Formula & Functional & Remark & Electronic dielectric constant & Static dielectric constant \\
\hline
non-crystalline Al24.4Sr12Hf5O58.6 & r2SCAN+rVV10 & a learned potential made the glass & 3.01 & 10.4 \\
non-crystalline Al23.3Sc13.4Hf2.8O60.6 & r2SCAN+rVV10 & a learned potential made the glass & 3.48 & 13.1 \\
non-crystalline Si–Al–O–N (26.1 at.% Si, 13.5 at.% Al, 36.2 at.% O and 24.2 at.% N) & r2SCAN+rVV10 & a learned potential made the glass & 3.12 & 7.62 \\
non-crystalline Al20Y20O60 & r2SCAN+rVV10 & a learned potential made the glass & 3.37 & 14.0 \\
non-crystalline GeTeSe (atomic ratio Ge:Te:Se = 48:12:40) & r2SCAN+rVV10 & a learned potential made the glass & 12.0 & 23.2 \\
non-crystalline Sn15.1Zn13.5Ga11.1O60.3 & r2SCAN+rVV10 & a learned potential made the glass & 4.09 & 14.4 \\
non-crystalline AsSbSe (atomic ratio As:Sb:Se = 43:18:39) & r2SCAN+rVV10 & a learned potential made the glass & 11.8 & 19.6 \\
amorphous Al54Y24Si17B5 oxide & r2SCAN+rVV10 & a learned potential made the glass & 2.95 & 9.99 \\
non-crystalline Hf17.9Ta11.6Zr1.9O68.6 & r2SCAN+rVV10 & a learned potential made the glass & 4.35 & 20.9 \\
non-crystalline Zr10.7Ge1.7Te21O66.7 & r2SCAN+rVV10 & a learned potential made the glass & 4.29 & 20.8 \\